Task: estimate the r²SCAN result for orthorhombic PdP2O6 (Pmna, no. 53) (temp. 300 K).
Answer: κ_L ∥ a (within one 100 nm grain) 6.9 W/mK, κ_L ∥ b (within one 100 nm grain) 13 W/mK and single-grain lattice thermal conductivity κ_l (c axis, 100 nm grain) 7.7 W/mK